When Ca6S5Se (C2/m, No. 12) (at 8 GPa) is calculated with r2SCAN+D3(BJ)-ATM, the calculated smallest direct gap is 3.136 eV.
When MgAu2Se4 (I4_1/a, No. 88) is calculated with r2SCAN50, the calculated smallest direct gap is 2.470 eV.